Computed values

| formula | space group | functional | L* (CIELAB colour) | CIELAB a* | CIE 1976 b* coordinate | C* |
|---|---|---|---|---|---|---|
| monoclinic La$_{3}$CoIn | C2/m, monoclinic | r2SCAN | 81 | -1 | 1 | 2 |
| cubic MgTi$_{3}$N | Pm$\bar{3}$m, cubic | r2SCAN | 79 | -2 | 8 | 9 |
| MgHfPt2 | P4/mmm | r2SCAN | 78 | 1 | 14 | 14 |
| orthorhombic Zr$_{2}$TaZn | Pmmm, orthorhombic | r2SCAN | 79 | 4 | 1 | 4 |